DFT results

## BaSc$_2$Cu$_9$ in R$\bar{3}$m
DFT (r2SCAN) results
unit-cell volume (hexagonal axes, Z = 3): 562.7 Å³

## CsAu$_5$Se$_3$ in Pmma
DFT (PBE) results
unit-cell volume (18 atoms): 630.0 Å³

## Ta$_5$Nb$_3$Mn$_4$In$_4$ in I4mm
MACE-MPA-0 (machine-learned potential) results
unit-cell volume: 545.9 Å³
number of formula units Z: 2
volume per atom: 17.06 Å³

## MgSc$_3$Mn$_2$ in P4/mmm
DFT (r2SCAN) results
remark: doubtful: it relaxed to a cell whose proportions differ from the given one's by over 8%
unit-cell volume: 124.8 Å³
number of formula units Z: 1
volume per atom: 20.81 Å³

## LaMn$_2$Ni$_3$ in P6/mmm
DFT (r2SCAN) results
unit-cell volume (6 atoms): 93.90 Å³

## MgHg$_3$SSe$_2$Te in Cm
DFT (PBEsol) results
unit-cell volume: 456.8 Å³
number of formula units Z: 2
volume per atom: 28.55 Å³

## Ir$_6$Zn$_3$Al$_2$Ga in Cmmm
DFT (PBEsol) results
unit-cell volume (Z = 2): 321.5 Å³
volume per atom: 13.40 Å³

## Ta$_2$Ru in P$\bar{3}$m1
HSE12 results
unit-cell volume (Z = 2): 97.29 Å³

## Be$_5$ZnO$_6$ in Cm
DFT (LDA) results
unit-cell volume (Z = 2): 177.0 Å³

## Li$_2$RbPSe$_2$S$_2$ in Fmm2
DFT (PBEsol) results
unit-cell volume (32 atoms): 748.7 Å³

## ScCuTe2 in R-3m
r2SCAN+rVV10 results
unit-cell volume (hexagonal axes): 287.0 Å³
number of formula units Z: 3
volume per atom: 23.92 Å³

## ScMgNi$_{10}$ in Pmmm
DFT (r2SCAN) results
unit-cell volume (12 atoms): 149.5 Å³
volume per atom: 12.46 Å³